Calculated properties

| Crystal | Space group | Functional | Result |
|---|---|---|---|
| Ti2Fe3Ir | P63/mmc | DFT-r2SCAN | energy above hull 94 meV/atom; cohesive energy 5.43 eV/atom; states at Fermi level 0.91 per eV per atom; unenhanced Sommerfeld coefficient 12.90 mJ/(mol K²); density 9.08 g/cm³; formation energy with spin-orbit coupling -0.357 eV/atom |
| magnesium rhodium germanide (Mg2Rh2Ge3) | C2/m, #12 | DFT-r2SCAN | energy above hull 59 meV/atom; cohesive energy 4.17 eV/atom; states at Fermi level 0.30 per eV per atom; unenhanced Sommerfeld coefficient 4.90 mJ/(mol K²); density 6.74 g/cm³ |